## tetragonal IrPtSi₂Y [P4/nmm, no. 129]
r²SCAN results
colour CIELAB (L*): 74
colour CIELAB (a*): 0.00
colour CIELAB (b*): 3
colour CIELAB (C*): 3

## hexagonal SeSn₃Ti₅ [P6₃/mcm, no. 193]
r²SCAN results
interband ε2 (0.5 eV): 65
interband ε2 (0.75 eV): 47
interband ε2 (1 eV): 33
interband ε2 (1.25 eV): 23
interband ε2 (1.5 eV): 22
interband ε2 (2 eV): 16

## Y2NiMnO6 [P21/c], temperature: 300, mass of: Y, mass: 114.8
Boltzmann equation in the hybrid HSE06, with Y's mass set to 114.8 results
remark: without scattering by spins
mean lattice thermal conductivity at 300 K by the Boltzmann equation in HSE06, with one element's mass changed: 7.00 W/(m K)
lattice thermal conductivity in its best direction at 300 K by the Boltzmann equation in HSE06, with one element's mass changed: 7.42 W/(m K)
lattice thermal conductivity in its worst direction at 300 K by the Boltzmann equation in HSE06, with one element's mass changed: 6.57 W/(m K)
ratio of the best direction's lattice thermal conductivity to the worst's at 300 K by the Boltzmann equation in HSE06, with one element's mass changed: 1.13
mean lattice thermal conductivity with one isotope of each element at 300 K by the Boltzmann equation in HSE06, with one element's mass changed: 7.03 W/(m K)
lattice thermal conductivity along a at 300 K by the Boltzmann equation in HSE06, with one element's mass changed: 7.06 W/(m K)

## tetragonal AsCr₂(001) slab [P4/nmm, no. 129], Cr-terminated, with As beneath
r²SCAN results
tensile surface stress averaged over directions: 0.9 N/m